Computed values

MgHg$_{3}$Te$_{4}$ [Pmn2$_{1}$, No. 31]; r2SCAN+rVV10 and r2SCAN; largest longitudinal e 0.10 C/m²; largest longitudinal d 3.3 pC/N; largest shear d 7.6 pC/N; size of hydrostatic d 1.5 pC/N; largest longitudinal g 23.8 mV m/N; largest thickness coupling k2 0.1 %
trisilver phosphate (Ag$_{3}$PO$_{4}$) [Pmn2$_{1}$, No. 31]; DFT (r2SCAN); largest longitudinal e 0.47 C/m²; largest longitudinal d 27.7 pC/N; largest shear d 67.5 pC/N; size of hydrostatic d 1.2 pC/N; largest longitudinal g 254 mV m/N; largest thickness coupling k2 3.0 %
Bi$_{2}$Sb$_{2}$Te$_{3}$Se$_{3}$ [R3m, No. 160]; r2SCAN+rVV10 and r2SCAN; largest longitudinal e 0.44 C/m²; largest longitudinal d 14.5 pC/N; largest shear d 24.8 pC/N; size of hydrostatic d 11.0 pC/N; largest longitudinal g 78.8 mV m/N; largest thickness coupling k2 2.9 %
Y2Be2GeO7 [P-421m]; DFT (r2SCAN); largest longitudinal e 0.25 C/m²; largest longitudinal d 1.5 pC/N; largest shear d 3.0 pC/N; size of hydrostatic d 0.0 pC/N; largest longitudinal g 14.3 mV m/N; largest thickness coupling k2 0.2 %
AgInCr$_{4}$Se$_{8}$ [F$\bar{4}$3m, No. 216]; r2SCAN and HSE06; largest longitudinal e 0.02 C/m²; largest longitudinal d 0.3 pC/N; largest shear d 0.5 pC/N; size of hydrostatic d 0.0 pC/N; largest longitudinal g 2.9 mV m/N; largest thickness coupling k2 0.0 %
zincblende beryllium selenide; DFT (r2SCAN); largest longitudinal e 0.31 C/m²; largest longitudinal d 2.2 pC/N; largest shear d 3.8 pC/N; size of hydrostatic d 0.0 pC/N; largest longitudinal g 32.3 mV m/N; largest thickness coupling k2 0.8 %
CaAlSiH [P3m1, No. 156]; DFT (r2SCAN); largest longitudinal e 1.03 C/m²; largest longitudinal d 16.3 pC/N; largest shear d 16.0 pC/N; size of hydrostatic d 12.5 pC/N; largest longitudinal g 80.1 mV m/N; largest thickness coupling k2 7.6 %
Ru$_{2}$SeS$_{3}$ [P2$_{1}$, No. 4]; DFT (r2SCAN); largest longitudinal e 0.10 C/m²; largest longitudinal d 0.3 pC/N; largest shear d 0.6 pC/N; size of hydrostatic d 0.2 pC/N; largest longitudinal g 1.5 mV m/N; largest thickness coupling k2 0.0 %
TiMnIrGe [F-43m]; DFT (r2SCAN); largest longitudinal e 0.62 C/m²; largest longitudinal d 2.6 pC/N; largest shear d 4.5 pC/N; size of hydrostatic d 0.0 pC/N; largest longitudinal g 5.7 mV m/N; largest thickness coupling k2 0.2 %
K$_{3}$LiP$_{2}$O$_{7}$ [C222$_{1}$, No. 20]; DFT (r2SCAN); largest longitudinal e 0.08 C/m²; largest longitudinal d 1.6 pC/N; largest shear d 5.4 pC/N; size of hydrostatic d 0.0 pC/N; largest longitudinal g 28.9 mV m/N; largest thickness coupling k2 0.2 %
β-barium metaborate; DFT (r2SCAN); largest longitudinal e 0.12 C/m²; size of hydrostatic d 1.1 pC/N; largest thickness coupling k2 0.4 %
KPrSiS4 [P21]; r2SCAN+rVV10 and r2SCAN; largest longitudinal e 0.77 C/m²; largest longitudinal d 14.4 pC/N; largest shear d 15.6 pC/N; size of hydrostatic d 9.9 pC/N; largest longitudinal g 120 mV m/N; largest thickness coupling k2 8.8 %